Simulation summary

When SrCa7Hf12O32 (space group Cm) is calculated with r²SCAN, the total magnetic moment is 0.00 μB per formula unit. When RhCo5Ni2 (space group Pmmn) is calculated with HSE06 (remark: doubtful: the cells may be in different spin or electronic states, so their differences needn't come from the stated change), the total magnetic moment is 11.90 μB per formula unit. When CuAuCdO (space group Pbcm) is calculated with r²SCAN, the total magnetic moment is 0.00 μB per formula unit. We ran r²SCAN on Cu2GeS3 (space group Imm2) and found that its total magnetic moment is 0.00 μB per formula unit. When Mn4Ir2Rh4Pt2Al3Ga (space group Fmm2) is calculated with r²SCAN (remark: another spin order may be lower), the total magnetic moment is 18.33 μB per formula unit. We ran r²SCAN on SrSiO2(OH)2 (space group Fdd2) and found that its total magnetic moment is 0.00 μB per formula unit. When Fe5RhPt2 (space group P3m1) is calculated with GGA-PBEsol (remark: another spin order may be lower), the total magnetic moment is 14.27 μB per formula unit. We ran r²SCAN on HfSe (space group P-6m2) and found that its total magnetic moment is 0.00 μB per formula unit. We ran r²SCAN on L10 FeNi (space group P4/mmm) and found that its total magnetic moment is 3.55 μB per formula unit. When Fe5Pt3 (space group Im-3m) is calculated with AM05 (remark: another spin order may be lower), the total magnetic moment is 15.87 μB per formula unit. When HfCoH2 (space group Pnma) is calculated with r²SCAN, the total magnetic moment is 1.0 μB per formula unit. We ran HSE06 on Ru3Co4Sn2 (space group P-3m1) (remark: not the ground state; doubtful: this method may have relaxed the cell to another structure than the given one) and found that its total magnetic moment is 10.76 μB per formula unit. When EuSnSeTe (space group R-3m) is calculated with r²SCAN (remark: another spin order may be lower), the total magnetic moment is 6.99 μB per formula unit. When Co5Ru4Ni (space group P3m1) is calculated with r²SCAN (remark: another spin order may be lower), the total magnetic moment is 9.65 μB per formula unit. We ran r²SCAN on BaPt8HgSi8 (space group P1) and found that its total magnetic moment is 0.00 μB per formula unit. When KCdAlTe3 (space group C2/c) is calculated with r²SCAN, the total magnetic moment is 0.00 μB per formula unit. We ran r²SCAN on Zr2TcRhSb2 (space group P-4m2) and found that its total magnetic moment is 0.00 μB per formula unit. We ran r2SCAN+U on ZnV3O8 (space group Iba2) (remark: the magnetic order is undecided) and found that its total magnetic moment is 1.00 μB per formula unit. When Fe2Pd (space group Cmmm) is calculated with GGA-PBEsol (remark: another spin order may be lower), the total magnetic moment is 5.76 μB per formula unit. We ran r²SCAN on Zr3B4Se (space group R-3m) and found that its total magnetic moment is 0.00 μB per formula unit. When KLuBeF6 (space group P21/m) is calculated with HSE06, the total magnetic moment is 0.00 μB per formula unit. We ran r²SCAN on Ta6Mo12Ga5AlB24 (space group Pmm2) and found that its total magnetic moment is 0.00 μB per formula unit. We ran r²SCAN on BaSn (space group Cmcm) and found that its total magnetic moment is 0.00 μB per formula unit. When In3GaP4 (space group I-42m) is calculated with r2SCAN+rVV10, the total magnetic moment is 0.00 μB per formula unit.